Sc$_4$Ru$_3$Au in P4/mmm by r²SCAN → occupation n_3d per Sc atom 1.8, normalized first moment of the occupied Sc 3d projected density of states about E$_F$ -1.94 eV, occupation n_4d per Ru atom 7.6, normalized first moment of the occupied Ru 4d projected density of states about E$_F$ -1.79 eV, occupation n_5d per Au atom 9.5, normalized first moment of the occupied Au 5d projected density of states about E$_F$ -5.45 eV
Cs$_4$MnGe$_3$Br$_{12}$ in Im$\bar{3}$m by r2SCAN+U+rVV10 → occupation n_5p per Cs atom 6.0, occupied Cs 5p band center relative to the valence band maximum -7.92 eV, occupation n_3d per Mn atom 5.2, occupied Mn 3d band center relative to the valence band maximum -4.27 eV, occupation n_4s per Ge atom 1.9, occupied Ge 4s band center relative to the valence band maximum -6.83 eV
La$_2$YZn$_2$Ga$_2$ in R$\bar{3}$m by r²SCAN → occupation n_5d per La atom 2.5, normalized first moment of the occupied La 5d projected density of states about E$_F$ -1.91 eV, occupation n_4f per La atom 0.2, normalized first moment of the occupied La 4f projected density of states about E$_F$ -1.09 eV, occupation n_4d per Y atom 2.2, normalized first moment of the occupied Y 4d projected density of states about E$_F$ -2.19 eV
Sc2TiGaN in P4/mmm by r²SCAN → occupation n_4p per Ga atom 2.8, normalized first moment of the occupied Ga 4p projected density of states about E$_F$ -2.18 eV, occupation n_2p per N atom 4.2, normalized first moment of the occupied N 2p projected density of states about E$_F$ -4.91 eV
TlIn$_5$I$_6$ in C2/m by r2SCAN+rVV10 → occupation n_6s per Tl atom 2.0, occupied Tl 6s band center relative to the valence band maximum -5.14 eV, occupation n_6p per Tl atom 1.0, occupation n_5s per In atom 1.9, occupied In 5s band center relative to the valence band maximum -3.41 eV, occupation n_5p per In atom 1.0
Mn$_2$PtI$_8$ in C2/m by r2SCAN+U+rVV10 → occupation n_3d per Mn atom 5.2, occupied Mn 3d band center relative to the valence band maximum -3.86 eV, occupation n_5d per Pt atom 8.6, occupied Pt 5d band center relative to the valence band maximum -3.54 eV, occupation n_5p per I atom 5.3, occupied I 5p band center relative to the valence band maximum -1.89 eV
La$_2$Ir$_4$GeP$_3$ in P$\bar{4}$m2 by r²SCAN → occupation n_5d per La atom 2.3, normalized first moment of the occupied La 5d projected density of states about E$_F$ -3.22 eV, occupation n_4f per La atom 0.2, normalized first moment of the occupied La 4f projected density of states about E$_F$ -2.21 eV, occupation n_5d per Ir atom 7.9, normalized first moment of the occupied Ir 5d projected density of states about E$_F$ -3.49 eV
Fr2In2As2O in C2/m by r2SCAN+rVV10 → occupation n_4p per As atom 4.0, occupied As 4p band center relative to the valence band maximum -1.47 eV, occupation n_2p per O atom 5.1, occupied O 2p band center relative to the valence band maximum -2.49 eV
UAm$_2$N$_4$ in Pbam by r²SCAN → occupation n_6d per U atom 1.9, normalized first moment of the occupied U 6d projected density of states about E$_F$ -3.61 eV, occupation n_5f per U atom 2.6, normalized first moment of the occupied U 5f projected density of states about E$_F$ -2.02 eV, occupation n_6d per Am atom 1.4, normalized first moment of the occupied Am 6d projected density of states about E$_F$ -3.09 eV
TlTiO(PO4) in Pnna by r²SCAN → occupation n_6s per Tl atom 1.9, occupied Tl 6s band center relative to the valence band maximum -2.63 eV, occupation n_6p per Tl atom 0.5, occupied Tl 6p band center relative to the valence band maximum -3.43 eV, occupation n_3d per Ti atom 1.9, occupied Ti 3d band center relative to the valence band maximum -3.67 eV
ScHf$_2$InC in P4/mmm by r²SCAN → occupation n_3d per Sc atom 1.8, normalized first moment of the occupied Sc 3d projected density of states about E$_F$ -2.37 eV, occupation n_5d per Hf atom 3.0, normalized first moment of the occupied Hf 5d projected density of states about E$_F$ -2.69 eV, occupation n_5s per In atom 1.1, normalized first moment of the occupied In 5s projected density of states about E$_F$ -6.62 eV
RbTlAl$_2$Br$_8$ in R$\bar{3}$ by r2SCAN+rVV10 → occupation n_4p per Br atom 5.4, occupied Br 4p band center relative to the valence band maximum -1.47 eV